formula  symmetry  system  method  result
Co₃Ga  Pm3̄m, No. 221  +2% biaxial strain in the (001) plane, other dimensions held  PBEsol+DMFT  Sommerfeld coefficient γ 61.92 mJ/(mol K²)
CuAu6Sb  P4/mmm  -  r2SCAN  energy above hull (E_hull) 93 meV/atom; cohesive energy per atom 3.31 eV atom⁻¹; electronic DOS g(E_F) 0.31 per eV per atom; bare electronic specific heat coefficient γ 5.92 mJ/(mol K²); ρ 15.86 g/cm^3; spin-orbit-corrected formation energy per atom 0.069 eV atom⁻¹
Ba6Au3IBr2  C2/m  -  r2SCAN+rVV10  energy above hull (E_hull) 15 meV/atom; cohesive energy per atom 3.72 eV atom⁻¹; electronic DOS g(E_F) 0.23 per eV per atom; bare electronic specific heat coefficient γ 6.5 mJ/(mol K²); ρ 6.07 g/cm^3; spin-orbit-corrected formation energy per atom -1.295 eV atom⁻¹
ScRh₂Al  P4/mmm, No. 123  -  r2SCAN  energy above hull (E_hull) 23 meV/atom; cohesive energy per atom 5.76 eV atom⁻¹; electronic DOS g(E_F) 0.14 per eV per atom; bare electronic specific heat coefficient γ 1.36 mJ/(mol K²); ρ 7.81 g/cm^3